{"compound": "C₁₂H₈CdN₄O₂", "space_group": "P2₁/c, No. 14", "method": "r2SCAN+rVV10", "Vzz(Cd) [×10²¹ V/m²]": -12.4, "electric field gradient asymmetry η at the cadmium nucleus": 0.39, "Vzz(O) [×10²¹ V/m²]": -11.5, "electric field gradient asymmetry η at the oxygen nucleus": 0.86, "magnitude of the O quadrupole coupling constant [MHz]": 7.14, "highest O NQR frequency [MHz]": 1.93}
{"compound": "Ni₂LaSbAs", "space_group": "P4/nmm, No. 129", "method": "r2SCAN meta-GGA", "Vzz(La) [×10²¹ V/m²]": -2.16, "electric field gradient asymmetry η at the lanthanum nucleus": 0.00, "magnitude of the La quadrupole coupling constant [MHz]": 10.7, "highest La NQR frequency [MHz]": 2.30, "Vzz(Sb) [×10²¹ V/m²]": 3.71, "electric field gradient asymmetry η at the antimony nucleus": 0.00}
{"compound": "CoW₂B₂", "space_group": "Immm, No. 71", "method": "r2SCAN meta-GGA", "Vzz(B) [×10²¹ V/m²]": -0.49, "electric field gradient asymmetry η at the boron nucleus": 0.94, "magnitude of the B quadrupole coupling constant [MHz]": 0.480, "highest B NQR frequency [MHz]": 0.273}
{"compound": "TiTl₂BrCl₅", "space_group": "I4mm, No. 107", "method": "r2SCAN+rVV10", "Vzz(Tl) [×10²¹ V/m²]": -4.07, "electric field gradient asymmetry η at the thallium nucleus": 0.06, "Vzz(Ti) [×10²¹ V/m²]": 1.49, "electric field gradient asymmetry η at the titanium nucleus": 0.00, "magnitude of the Ti quadrupole coupling constant [MHz]": 8.92, "highest Ti NQR frequency [MHz]": 1.91}